Simulation summary

DFT (r2SCAN) gives NaTiSe2 (space group R-3m) a magnetization M of 0.25 μB/atom. r²SCAN+rVV10 gives NaSnTeI (space group P4/nmm) a magnetization M of 0.00 μB/atom. DFT (r2SCAN) gives K2Pb(SO4)2 (space group R-3m) a magnetization M of 0.00 μB/atom. rev-vdW-DF2 gives PbTeI$_6$ (space group R3) a magnetization M of 0.00 μB/atom.